compound  space group  theory  ΔH<sub>f</sub> [eV per atom]
CSi<sub>2</sub>Ge<sub>2</sub>  No. 8  DFT-PBEsol  0.3